DFT results

Q: What does rVV10 give for C12H12Cl4CuN2 (P-1)?
A: The maximum local spin moment is 0.492 μ_B.

Task: estimate the r2SCAN+D3(BJ)-ATM+SOC result for CsNaGe2F6 (Pm).
Answer: volume per atom 22.3 Å³ per atom

Task: estimate the DFT-r2SCAN result for Ca2NiPdSn4 (Amm2).
Answer: small-sphere absorption in water over the 400–700 nm range 16 μm²/μm³ and small-sphere absorption in water over the 700–1350 nm range 7.0 μm²/μm³

Task: estimate the DFT-r2SCAN result for La4AuGaN (Cmcm).
Answer: worst-axis ρ0λ 107 ×10⁻¹⁶ Ω m²

Task: estimate the DFT-r2SCAN result for SrCuPuS3 (Cmcm).
Answer: enthalpy of formation -1.82 eV/atom

Task: estimate the r2SCAN+rVV10 result for Y6GaTe3S2 (C2/m).
Answer: unscreened Drude plasma frequency ħω_p 3.62 eV, minimum unscreened ħω_p over polarizations 2.51 eV, lowest plasmon excitation energy 16.28 eV, fraction of incident sunlight absorbed by an opaque specimen 59 %, luminous transmittance of a 10 nm thick film 50 % and width of the hyperbolic region 0.26 eV

Q: What does r2SCAN+rVV10 with HSE06 band edges give for the YOF(0001)/Na3OCl(100) heterointerface?
A: The valence-band offset (YOF minus Na3OCl) is -1.21 eV and the conduction-band offset (YOF minus Na3OCl) is 1.78 eV.

Task: estimate the DFT (LDA) result for Na2LiGaF6 (Fm-3m).
Answer: calculated min. direct gap 5.849 eV

Task: estimate the OFR2 result for In4Ga2PAs5 (Pmm2).
Answer: calculated HOMO-LUMO energy gap ΔEHL 0.045 eV

Task: estimate the r2SCAN + spin-orbit coupling result for electrons in ZnGaPS (R3m).
Answer: peak relaxation-time-normalized power factor at 300 K with S at least 100 μV K⁻¹ in absolute value 8.8 ×10¹⁰ W/(m K² s) and peak relaxation-time-normalized power factor at 600 K with S at least 100 μV K⁻¹ in absolute value 35 ×10¹⁰ W/(m K² s)

Task: estimate the DFT-r2SCAN result for Ir2InB (Imm2).
Answer: average interband ε₂ between 800 and 2500 nm 22

Task: estimate the r2SCAN+rVV10 result for Y3In3TiS8 (R-3m).
Answer: shear modulus 28.6 GPa, Young's modulus 69.6 GPa, ν 0.22, calculated density 4.04 g/cc, bulk modulus 40.2 GPa and universal anisotropy factor AU 0.56

Task: estimate the DFT-r2SCAN result for ScMgGa (P63/mmc).
Answer: Bader volume averaged over Sc sites 13.7 Å^3, Bader volume averaged over Mg sites 6.9 Å^3 and Bader volume averaged over Ga sites 38.1 Å^3

Q: What does r2SCAN+rVV10 give for amorphous Hf42Ti31Ta27 oxide (remark: a learned potential made the glass)?
A: The Cahill-Pohl lower limit to the thermal conductivity at 300 K is 0.94 W/mK, the high-temperature limit of the Cahill-Pohl minimum thermal conductivity is 1.0 W/mK, the longitudinal sound speed cL is 4.93 km s⁻¹ and the shear-wave velocity VS is 2.54 km s⁻¹.

Q: What does DFT-r2SCAN give for Yb2Pb (P63/mmc)?
A: The K0 is 41 GPa.

Q: What does DFT (LDA) give for Ca2MnBiO6 (C2/m) (remark: not the ground state; doubtful: it includes the strain energy of another functional's geometry)?
A: The enthalpy of formation is -2.23 eV/atom.

Task: estimate the DFT-r2SCAN result for SrPd2CuGa4 (R-3m).
Answer: 4p orbital population per Ga atom (occupied states) 2.3 and centroid of the occupied Ga 4p PDOS (EF = 0) -3.37 eV

Q: What does r2SCAN+rVV10 give for a SrF2(111)/SnS2(0001) junction?
A: The work of separation (WoS) is 0.229 J/m², the closest atomic contact across the interface is 2.98 Å and the interface dipole Δ is -0.0476 eV.

Q: What does DFT-r2SCAN give for Li2InRhO4 (P2/m)?
A: The ΔE_hull is 24 meV per atom, the cohesive energy per atom is 4.46 eV/atom and the calculated density is 6.08 g/cc.

Task: estimate the DFT-r2SCAN result for SrLaCuGaO5 (Cc).
Answer: 44 component of the elastic stiffness tensor in Voigt notation 67.7 GPa, 55 component of the elastic stiffness tensor in Voigt notation 54.4 GPa, 66 component of the elastic stiffness tensor in Voigt notation 58.0 GPa, 15 component of the elastic stiffness tensor in Voigt notation 3.4 GPa, 25 component of the elastic stiffness tensor in Voigt notation 3.8 GPa and 35 component of the elastic stiffness tensor in Voigt notation -8.9 GPa

Task: estimate the DFT-r2SCAN result for CsGa(SeO3)2 (C2/m).
Answer: electronic contribution to the dielectric constant 3.05, ionic contribution to the dielectric constant 6.16, refractive index 1.75, birefringence 0.119, optical reflectivity at photon energies below Eg 0.074 and electronic polarizability αe 16.2 Å³ per formula unit

Task: estimate the SevenNet-0+D3(BJ) (machine-learned potential) result for Sr2CAs2ClBr (Cm) (-0.5% uniaxial strain along [010]) (remark: doubtful: it relaxed to a cell whose proportions differ from the given one's by over 8%).
Answer: volume per atom 26.8 Å³ per atom

Task: estimate the DFT-HSE06 result for triclinic La2W2O9.
Answer: calculated energy gap 4.48 eV

Task: estimate the DFT-r2SCAN result for Fr2LuAgBr6 (Fm-3m) (-1.5% uniaxial strain along [110]) (remark: without LO-TO splitting).
Answer: highest optical phonon frequency at Γ 185 cm^-1

Q: What does DFT-r2SCAN give for V3Co3Ga2 (R3m)?
A: The 4p orbital population per Ga atom (occupied states) is 2.8 and the centroid of the occupied Ga 4p PDOS (EF = 0) is -3.85 eV.

Q: What does r2SCAN+U+rVV10 give for Cs2GaVBr6 (Fm-3m)?
A: The volume per atom is 32.8 Å³ per atom.

Task: estimate the DFT-r2SCAN result for BaPtIn3 (P4/nmm).
Answer: unscreened Drude plasma frequency ħω_p 4.30 eV, minimum unscreened ħω_p over polarizations 2.89 eV, lowest plasmon excitation energy 10.93 eV, localized surface plasmon resonance quality factor −ε1/ε2 at 633 nm 0.33, fraction of incident sunlight absorbed by an opaque specimen 39 % and luminous transmittance of a 10 nm thick film 26 %

Q: What does DFT-r2SCAN give for tetragonal diplatinum silicide?
A: The Bader volume averaged over Pt sites is 19.3 Å^3 and the Bader volume averaged over Si sites is 7.7 Å^3.

Q: What does r2SCAN + spin-orbit coupling give for Zr2Ni2InSb (I-42d)?
A: The hole-band spin splitting is 5 meV, the conduction-electron spin splitting is 0.00 meV and the spin-splitting coefficient α for conduction electrons is 0.17 eV Å.

Task: estimate the DFT-r2SCAN result for CaYAl3O7 (P21).
Answer: highest infrared-active longitudinal optical mode frequency 940 cm^-1

Q: What does r2SCAN+DMFT at 600 K with a fixed double counting give for Th6Mn23-type Lu6Fe23 (Fm-3m)?
A: The DMFT magnetic-ion character of the band-edge states (lesser of the two edge values, 0 if there is no gap or a broad band defines it) is 0.00 % and the DMFT lasting moment m averaged over the Fe sites is 1.24 μ_B.

Task: estimate the r2SCAN+U result for Cs2CrF6 (Fm-3m).
Answer: Pugh's ductility index (B/G) 3.10, longitudinal speed of sound 2.57 km s⁻¹, vt 1.22 km s⁻¹, vm 1.37 km s⁻¹, Debye temp. 151 K and amorphous limit of the lattice thermal conductivity 0.38 W/mK